We ran r²SCAN with HSE06's shift on As22Te49S29 glass (remark: a learned potential made the glass; this method failed a lab check: Tauc gap, between like materials) and found that its calculated Tauc bandgap Eg is 0.862 eV.
We ran r²SCAN with HSE06's shift on amorphous Si72Al22Ca6 oxynitride with 70% N (remark: a learned potential made the glass) and found that its calculated Tauc bandgap Eg is 4.973 eV and its refractive index at a wavelength of 633 nm is 1.900.
We ran r²SCAN with HSE06's shift on 15.7TiO2–4.7Bi2O3–5.2SiO2–74.3TeO2 glass (mol%) (remark: a learned potential made the glass) and found that its calculated Tauc bandgap Eg is 3.627 eV and its refractive index at a wavelength of 633 nm is 2.213.
When 54SiO2–46MgO glass (mol%) is calculated with r²SCAN with HSE06's shift (remark: a learned potential made the glass), the calculated Tauc bandgap Eg is 5.900 eV and the refractive index at a wavelength of 633 nm is 1.573.
We ran r²SCAN with HSE06's shift on 37.3TiO2–32.1GeO2–26.9HfO2–3.6La2O3 glass (mol%) (remark: a learned potential made the glass) and found that its calculated Tauc bandgap Eg is 4.533 eV and its refractive index at a wavelength of 633 nm is 2.047.
We ran r²SCAN with HSE06's shift on As31Te69 glass (remark: a learned potential made the glass; this method failed a lab check: Tauc gap, between like materials) and found that its calculated Tauc bandgap Eg is 0.695 eV.
When 46.7Al2O3–28La2O3–12.1Y2O3–13.1TiO2 glass (mol%) is calculated with r²SCAN with HSE06's shift (remark: a learned potential made the glass), the calculated Tauc bandgap Eg is 4.601 eV and the refractive index at a wavelength of 633 nm is 1.878.
When 73.4SiO2–13.9Li2O–12.7B2O3 glass (mol%) is calculated with r²SCAN with HSE06's shift (remark: a learned potential made the glass), the calculated Tauc bandgap Eg is 7.236 eV and the refractive index at a wavelength of 633 nm is 1.491.
We ran r²SCAN with HSE06's shift on 47.1Al2O3–52.9GeO2 glass (mol%) (remark: a learned potential made the glass) and found that its calculated Tauc bandgap Eg is 4.845 eV and its refractive index at a wavelength of 633 nm is 1.730.
We ran r²SCAN with HSE06's shift on As41Ge22S37 glass (remark: a learned potential made the glass; this method failed a lab check: Tauc gap, between like materials) and found that its calculated Tauc bandgap Eg is 1.34 eV.
We ran r²SCAN with HSE06's shift on 82HfO2–18SiO2 glass (mol%) (remark: a learned potential made the glass) and found that its calculated Tauc bandgap Eg is 5.683 eV and its refractive index at a wavelength of 633 nm is 1.996.
We ran r²SCAN with HSE06's shift on amorphous In20Ge19Te61 (remark: a learned potential made the glass; this method failed a lab check: Tauc gap, between like materials) and found that its calculated Tauc bandgap Eg is 0.565 eV.
When amorphous Sb51Ge11Te38 is calculated with r²SCAN with HSE06's shift (remark: a learned potential made the glass; this method failed a lab check: Tauc gap, between like materials), the calculated Tauc bandgap Eg is 0.253 eV.
We ran r²SCAN with HSE06's shift on 84SiO2–16BaO glass (mol%) (remark: a learned potential made the glass) and found that its calculated Tauc bandgap Eg is 6.510 eV and its refractive index at a wavelength of 633 nm is 1.546.
We ran r²SCAN with HSE06's shift on Si0.65Y0.18Ca0.17O0.747N0.662 glass (remark: a learned potential made the glass) and found that its calculated Tauc bandgap Eg is 4.69 eV and its refractive index at a wavelength of 633 nm is 1.887.
When 38.6Al2O3–18.9Y2O3–28.3HfO2–14.2ZrO2 glass (mol%) is calculated with r²SCAN with HSE06's shift (remark: a learned potential made the glass), the calculated Tauc bandgap Eg is 5.679 eV and the refractive index at a wavelength of 633 nm is 1.882.
We ran r²SCAN with HSE06's shift on amorphous Hf88Y12 oxide (remark: a learned potential made the glass) and found that its calculated Tauc bandgap Eg is 5.467 eV and its refractive index at a wavelength of 633 nm is 2.082.
We ran r²SCAN with HSE06's shift on amorphous Zr67Y26Si7 oxynitride with 36% N (remark: a learned potential made the glass) and found that its calculated Tauc bandgap Eg is 3.416 eV and its refractive index at a wavelength of 633 nm is 2.382.
When Ge28Sb13Te53Se6 glass is calculated with r²SCAN with HSE06's shift (remark: a learned potential made the glass; this method failed a lab check: Tauc gap, between like materials), the calculated Tauc bandgap Eg is 0.512 eV.
We ran r²SCAN with HSE06's shift on 92SiO2–8MgO glass (mol%) (remark: a learned potential made the glass) and found that its calculated Tauc bandgap Eg is 7.344 eV and its refractive index at a wavelength of 633 nm is 1.484.
We ran r²SCAN with HSE06's shift on 47.1Ta2O5–38.2TiO2–14.7ZrO2 glass (mol%) (remark: a learned potential made the glass) and found that its calculated Tauc bandgap Eg is 4.438 eV and its refractive index at a wavelength of 633 nm is 2.225.
We ran r²SCAN with HSE06's shift on 75.8HfO2–24.2Ta2O5 glass (mol%) (remark: a learned potential made the glass) and found that its calculated Tauc bandgap Eg is 4.933 eV and its refractive index at a wavelength of 633 nm is 2.122.
When Y0.39Hf0.38La0.23O0.759N0.621 glass is calculated with r²SCAN with HSE06's shift (remark: a learned potential made the glass), the calculated Tauc bandgap Eg is 3.174 eV and the refractive index at a wavelength of 633 nm is 2.339.
When 52ZrO2–48BaO glass (mol%) is calculated with r²SCAN with HSE06's shift (remark: a learned potential made the glass), the calculated Tauc bandgap Eg is 5.20 eV and the refractive index at a wavelength of 633 nm is 1.967.
When Ge39As31Te30 glass is calculated with r²SCAN with HSE06's shift (remark: a learned potential made the glass; this method failed a lab check: Tauc gap, between like materials), the calculated Tauc bandgap Eg is 0.382 eV.
We ran r²SCAN with HSE06's shift on 76.8SiO2–17.9TiO2–5.3B2O3 glass (mol%) (remark: a learned potential made the glass) and found that its calculated Tauc bandgap Eg is 4.905 eV and its refractive index at a wavelength of 633 nm is 1.590.
We ran r²SCAN with HSE06's shift on amorphous Si65Al30B5 oxynitride with 56% N (remark: a learned potential made the glass) and found that its calculated Tauc bandgap Eg is 5.086 eV and its refractive index at a wavelength of 633 nm is 1.837.
We ran r²SCAN with HSE06's shift on Ge27Te46Se27 glass (remark: a learned potential made the glass; this method failed a lab check: Tauc gap, between like materials) and found that its calculated Tauc bandgap Eg is 0.889 eV.
When 34.2Ta2O5–65.8TiO2 glass (mol%) is calculated with r²SCAN with HSE06's shift (remark: a learned potential made the glass), the calculated Tauc bandgap Eg is 4.187 eV and the refractive index at a wavelength of 633 nm is 2.244.
When 78.9ZrO2–10.9Al2O3–6.9HfO2–3.4Y2O3 glass (mol%) is calculated with r²SCAN with HSE06's shift (remark: a learned potential made the glass), the calculated Tauc bandgap Eg is 5.266 eV and the refractive index at a wavelength of 633 nm is 2.092.
We ran r²SCAN with HSE06's shift on Si0.55Al0.45O0.887N0.592 glass (remark: a learned potential made the glass) and found that its calculated Tauc bandgap Eg is 5.266 eV and its refractive index at a wavelength of 633 nm is 1.787.
We ran r²SCAN with HSE06's shift on 41.8Ta2O5–32.6TiO2–25.5TeO2 glass (mol%) (remark: a learned potential made the glass) and found that its calculated Tauc bandgap Eg is 4.230 eV and its refractive index at a wavelength of 633 nm is 2.143.